{"formula": "amorphous Ge39Se54Te7", "xc": "r2SCAN+rVV10", "remark": "a learned potential made the glass; its conductivities tend to be high", "Cahill-Pohl minimum thermal conductivity at 300 K [W/(m K)]": 0.30, "Cahill-Pohl minimum thermal conductivity at high temperature [W/(m K)]": 0.30, "longitudinal speed of sound [km/s]": 2.44, "transverse speed of sound [km/s]": 1.36}
{"formula": "amorphous silicon aluminum titanium boron oxide (Si0.4Al0.31Ti0.19B0.1O1.795)", "xc": "r2SCAN+rVV10", "remark": "a learned potential made the glass", "Cahill-Pohl minimum thermal conductivity at 300 K [W/(m K)]": 1.1, "Cahill-Pohl minimum thermal conductivity at high temperature [W/(m K)]": 1.3, "longitudinal speed of sound [km/s]": 6.02, "transverse speed of sound [km/s]": 3.47}
{"formula": "a-Se-Ge-S (16 at.% Ge and 9 at.% S, balance Se)", "xc": "r2SCAN+rVV10", "remark": "a learned potential made the glass; its conductivities tend to be high", "Cahill-Pohl minimum thermal conductivity at 300 K [W/(m K)]": 0.23, "Cahill-Pohl minimum thermal conductivity at high temperature [W/(m K)]": 0.23, "longitudinal speed of sound [km/s]": 2.05, "transverse speed of sound [km/s]": 1.04}
{"formula": "amorphous indium aluminum tin gallium oxide (In0.38Al0.29Sn0.17Ga0.16O1.585)", "xc": "r2SCAN+rVV10", "remark": "a learned potential made the glass", "Cahill-Pohl minimum thermal conductivity at 300 K [W/(m K)]": 1.1, "Cahill-Pohl minimum thermal conductivity at high temperature [W/(m K)]": 1.2, "longitudinal speed of sound [km/s]": 5.73, "transverse speed of sound [km/s]": 2.94}
{"formula": "amorphous Ta58Si25Hf17 oxide", "xc": "r2SCAN+rVV10", "remark": "a learned potential made the glass", "Cahill-Pohl minimum thermal conductivity at 300 K [W/(m K)]": 0.73, "Cahill-Pohl minimum thermal conductivity at high temperature [W/(m K)]": 0.78, "longitudinal speed of sound [km/s]": 3.86, "transverse speed of sound [km/s]": 2.25}
{"formula": "amorphous Si-doped HfO2 (12 cation % Si)", "xc": "r2SCAN+rVV10", "remark": "a learned potential made the glass", "Cahill-Pohl minimum thermal conductivity at 300 K [W/(m K)]": 0.92, "Cahill-Pohl minimum thermal conductivity at high temperature [W/(m K)]": 1.0, "longitudinal speed of sound [km/s]": 4.80, "transverse speed of sound [km/s]": 2.49}
{"formula": "amorphous hafnium aluminum tantalum zirconium oxide (Hf0.71Al0.16Ta0.08Zr0.05O1.96)", "xc": "r2SCAN+rVV10", "remark": "a learned potential made the glass", "Cahill-Pohl minimum thermal conductivity at 300 K [W/(m K)]": 0.95, "Cahill-Pohl minimum thermal conductivity at high temperature [W/(m K)]": 1.1, "longitudinal speed of sound [km/s]": 4.84, "transverse speed of sound [km/s]": 2.59}
{"formula": "amorphous aluminum lanthanum yttrium titanium oxide (Al0.5La0.3Y0.13Ti0.07O1.535)", "xc": "r2SCAN+rVV10", "remark": "a learned potential made the glass", "Cahill-Pohl minimum thermal conductivity at 300 K [W/(m K)]": 0.97, "Cahill-Pohl minimum thermal conductivity at high temperature [W/(m K)]": 1.1, "longitudinal speed of sound [km/s]": 5.56, "transverse speed of sound [km/s]": 2.86}
{"formula": "amorphous Zr64Hf36 oxide", "xc": "r2SCAN+rVV10", "remark": "a learned potential made the glass", "Cahill-Pohl minimum thermal conductivity at 300 K [W/(m K)]": 1.0, "Cahill-Pohl minimum thermal conductivity at high temperature [W/(m K)]": 1.1, "longitudinal speed of sound [km/s]": 5.40, "transverse speed of sound [km/s]": 2.78}
{"formula": "amorphous Al55Si45 oxide", "xc": "r2SCAN+rVV10", "remark": "a learned potential made the glass", "Cahill-Pohl minimum thermal conductivity at 300 K [W/(m K)]": 1.2, "Cahill-Pohl minimum thermal conductivity at high temperature [W/(m K)]": 1.5, "longitudinal speed of sound [km/s]": 6.62, "transverse speed of sound [km/s]": 3.83}
{"formula": "amorphous aluminum titanium oxide (Al0.54Ti0.46O1.73)", "xc": "r2SCAN+rVV10", "remark": "a learned potential made the glass", "Cahill-Pohl minimum thermal conductivity at 300 K [W/(m K)]": 1.3, "Cahill-Pohl minimum thermal conductivity at high temperature [W/(m K)]": 1.7, "longitudinal speed of sound [km/s]": 7.38, "transverse speed of sound [km/s]": 3.89}
{"formula": "a-SiLaAlON (25.1 at.% Si, 10 at.% La, 6.7 at.% Al, 23.8 at.% O and 34.3 at.% N)", "xc": "r2SCAN+rVV10", "remark": "a learned potential made the glass", "Cahill-Pohl minimum thermal conductivity at 300 K [W/(m K)]": 1.2, "Cahill-Pohl minimum thermal conductivity at high temperature [W/(m K)]": 1.4, "longitudinal speed of sound [km/s]": 6.74, "transverse speed of sound [km/s]": 3.69}